* PdH (palladium hydride) (R3m, #160), spin-orbit: if heavy: r²SCAN with the coupling to phonons Sommerfeld coefficient γ in r2SCAN, with any correction for spin-orbit coupling 1.66 mJ/(mol K²)
* Y2MgGe2 (P4/mbm, #127): r²SCAN with the coupling to phonons Sommerfeld coefficient γ in r2SCAN, with any correction for spin-orbit coupling 3.33 mJ/(mol K²)